Calculated properties

## α-Zn3(BO3)(PO4), Zn vacancy migration, ion charge: 2, path: the easiest that leads in all three directions
r2SCAN on a learned potential's paths results
energy barrier for 3D migration: 1.15 eV

## orthorhombic CaMgAu in Pnma, diffusion of interstitial Au, path: the easiest that leads in all three directions
r2SCAN on a learned potential's paths results
energy barrier for 3D migration: 0.60 eV